| formula | space group | functional | onset of direct absorption at 1 per μm [eV] | computed onset above band gap [eV] | onset of direct absorption at 10 per μm [eV] | direct absorption at 589 nm [per μm] | efficiency of an ideal solar cell 0.5 μm thick by direct absorption [%] |
|---|---|---|---|---|---|---|---|
| Cs6H2ClF3 | C2/m | r2SCAN+rVV10 shifted to the HSE06 gap | 4.67 | 0.22 | 4.86 | 0.00 | 0.0 |